First-principles data

Compound	Symmetry	System	Method	Remark	Result
Pt2Ba6S	R-3	-	DFT-r2SCAN	-	barium 5d density of states at the Fermi energy per eV per barium atom 0.77; platinum 5d density of states at the Fermi energy per eV per platinum atom 0.058; sulfur 3p density of states at the Fermi energy per eV per sulfur atom 0.15
Zn3PtSr2	R-3m	-	DFT-PBEsol	without LO-TO splitting	maximum zone-center phonon frequency (no LO-TO splitting) 157 cm-1
Sn2Sr2AsP	P4mm	-	DFT-r2SCAN	-	(1/ρ)(dρ/dT) at 300 K 0.34 % per K; resistivity ρ at T = 77 K 12 uOhm cm; 8 nm wire resistivity at 300 K along the best of three axes 64 uOhm cm; current-weighted carrier mean free path ℓ (300 K) 5.2 nm; τ_Drude (300 K) 5.6 fs; electronic part of the thermal conductivity at 300 K derived from the electrical resistivity via the W–F law 14 W/mK
AuLa	Cmcm	-	DFT-r2SCAN	without LO-TO splitting	maximum zone-center phonon frequency (no LO-TO splitting) 121 cm-1
MgNi2Zn3	P6/mmm	-	DFT-r2SCAN	-	ωp 4.74 eV; Fermi velocity vF (rms) 4.73 ×10⁵ m/s; bulk resistivity × electron mean free path 11.8 ×10⁻¹⁶ Ω m²; lowest plasma frequency ωp 3.89 eV; plasma frequency along the direction where it is highest 6.09 eV; ρλ product along the best axis 8.61 ×10⁻¹⁶ Ω m²
BiSbO3	Pnnm	holes	r2SCAN with spin–orbit coupling	-	maximum power factor divided by relaxation time at 300 K 25 ×10¹⁰ W/(m K² s); maximum power factor divided by relaxation time at 600 K 48 ×10¹⁰ W/(m K² s); maximum power factor divided by relaxation time at 900 K 55 ×10¹⁰ W/(m K² s)
MoWSiGe3	Cm	-	DFT-HSE06	-	average DOS within approximately ±0.2 eV of the Fermi level 0.076 states/eV per atom
NiI2F2	Cmmm	-	r2SCAN+U+rVV10	-	magnetization 0.15 T; spin polarization ratio at the Fermi level 84 %